Sb2Se3 [R3m] by rev-vdW-DF2 => formation energy -0.23 eV atom⁻¹; vs lab value: Sb2Se3 (Pnma): formation enthalpy = -30.5 kcal/mol, or -0.265 eV/atom (298 K, high-temperature calorimetry)